| compound | space group | functional | bulk modulus [GPa] |
|---|---|---|---|
| SrCu | R-3m | r2SCAN+rVV10 | 26 |